First-principles data

According to DFT-r2SCAN, Sc6Pd5Sn (space group Cmmm) has a Sc 3d PDOS at EF (states/eV/Sc atom) of 0.71, a Pd 4d PDOS at EF (states/eV/Pd atom) of 0.22, a Sn 5s PDOS at EF (states/eV/Sn atom) of 0.037 and a Sn 5p PDOS at EF (states/eV/Sn atom) of 0.43.
At the DFT-r2SCAN level, La2NiPd3Ga2 (space group P3m1) shows a La 5d PDOS at EF (states/eV/La atom) of 0.59, a La 4f PDOS at EF (states/eV/La atom) of 0.091, a Ni 3d PDOS at EF (states/eV/Ni atom) of 0.47, a Pd 4d PDOS at EF (states/eV/Pd atom) of 0.16, a Ga 4s PDOS at EF (states/eV/Ga atom) of 0.043 and a Ga 4p PDOS at EF (states/eV/Ga atom) of 0.63.
According to DFT-r2SCAN, NbNi2P2 (space group P-3m1) has a Nb 4d PDOS at EF (states/eV/Nb atom) of 0.81, a Ni 3d PDOS at EF (states/eV/Ni atom) of 0.73 and a P 3p PDOS at EF (states/eV/P atom) of 0.29.
At the DFT-r2SCAN level, Sc3Pt7Si4 (space group C2/m) shows a Sc 3d PDOS at EF (states/eV/Sc atom) of 0.57, a Pt 5d PDOS at EF (states/eV/Pt atom) of 0.26 and a Si 3p PDOS at EF (states/eV/Si atom) of 0.33.
According to DFT-r2SCAN, Pd3Cu2Au2 (space group C2/m) has a Pd 4d PDOS at EF (states/eV/Pd atom) of 0.43, a Cu 3d PDOS at EF (states/eV/Cu atom) of 0.095 and an Au 5d PDOS at EF (states/eV/Au atom) of 0.096.
According to DFT-r2SCAN, Ti4CrIn3 (space group P4/mmm) has a Ti 3d PDOS at EF (states/eV/Ti atom) of 0.85, a Cr 3d PDOS at EF (states/eV/Cr atom) of 0.40, an In 5s PDOS at EF (states/eV/In atom) of 0.010 and an In 5p PDOS at EF (states/eV/In atom) of 0.16.
At the DFT-r2SCAN level, La3ZnSn (space group C2/m) shows a La 5d PDOS at EF (states/eV/La atom) of 0.86, a La 4f PDOS at EF (states/eV/La atom) of 0.092, a Zn 3d PDOS at EF (states/eV/Zn atom) of 0.010, a Sn 5s PDOS at EF (states/eV/Sn atom) of 0.016 and a Sn 5p PDOS at EF (states/eV/Sn atom) of 0.26.
According to DFT-r2SCAN, LaAuIn4 (space group Cmcm) has a La 5d PDOS at EF (states/eV/La atom) of 0.58, a La 4f PDOS at EF (states/eV/La atom) of 0.15, an Au 5d PDOS at EF (states/eV/Au atom) of 0.079, an In 5s PDOS at EF (states/eV/In atom) of 0.098 and an In 5p PDOS at EF (states/eV/In atom) of 0.24.